First-principles data

Formula; Space group; Method; Remark; Elastic Debye temperature θD [K]
Ti2CSb; R-3m; GGA-PBEsol; -; 350.9
Pb6Se5Te; C2/m; GGA-PBEsol; -; 200.5
CsLiZnTe2; P3m1; GGA-PBEsol; -; 180.7
KMn2Cl7; Cmmm; GGA-PBEsol; not the ground state; 133.6